{"formula": "VCo3N", "sg": "Pm-3m", "xc": "MACE-MPA-0 (machine-learned potential)", "unit cell volume (Z = 1) [Å³]": 51.27, "volume per atom [Å³]": 10.25}
{"formula": "SrBi2O4", "sg": "C2/m", "xc": "r²SCAN+D3(BJ)", "unit cell volume (Z = 4) [Å³]": 502.5, "volume per atom [Å³]": 17.95}
{"formula": "Ti2V3Al2", "sg": "C2/m", "xc": "r2SCAN", "unit cell volume [Å³]": 215.7, "number of formula units Z": 2}
{"formula": "CaF2", "sg": "Fm-3m", "xc": "PBE", "unit cell volume (Z = 4) [Å³]": 166.7}
{"formula": "zirconium titanate (ZrTiO4)", "sg": "R-3m", "xc": "PBEsol", "unit cell volume (hexagonal axes, 18 atoms) [Å³]": 179.8, "volume per atom [Å³]": 9.988}
{"formula": "MgCd2HgO4", "sg": "Cmmm", "xc": "SevenNet-l3i5 (machine-learned potential)", "unit cell volume [Å³]": 208.2, "number of atoms in the cell": 16, "volume per atom [Å³]": 13.01}
{"formula": "cubic perovskite silver tantalate", "xc": "PBE", "unit cell volume (Z = 1) [Å³]": 63.75, "volume per atom [Å³]": 12.75}
{"formula": "cesium hexafluorozirconate (Cs2ZrF6)", "sg": "Fm-3m", "xc": "HSE06", "unit cell volume [Å³]": 835.6, "number of atoms in the cell": 36, "volume per atom [Å³]": 23.21}
{"formula": "ZrAu4Zn3", "sg": "P4/mmm", "xc": "PBEsol", "unit cell volume [Å³]": 131.7, "number of atoms in the cell": 8}
{"formula": "PrMgPO", "sg": "R-3m", "xc": "MACE-MPA-0 (machine-learned potential)", "unit cell volume (hexagonal axes, Z = 6) [Å³]": 464.8}
{"formula": "GeSiCSn", "sg": "Pmm2", "xc": "PET-OMat-S (machine-learned potential)", "unit cell volume [Å³]": 75.26, "number of formula units Z": 1}
{"formula": "Zr3Zn2In", "sg": "P4/mmm", "xc": "r²SCAN-L", "unit cell volume [Å³]": 117.8, "number of formula units Z": 1}
{"formula": "Ag5Al", "sg": "Cmmm", "xc": "HSE06", "unit cell volume [Å³]": 206.6, "number of atoms in the cell": 12}
{"formula": "La3Ru4Fe4B6", "sg": "Fmm2", "xc": "SevenNet-0 (machine-learned potential)", "unit cell volume (Z = 4) [Å³]": 897.7}
{"formula": "SbNTe", "sg": "P21/c", "xc": "PBEsol+D3", "unit cell volume [Å³]": 364.2, "number of atoms in the cell": 12}
{"formula": "A15 V3Ga", "sg": "Pm-3n", "xc": "vdW-DF-cx", "unit cell volume (Z = 2) [Å³]": 105.8}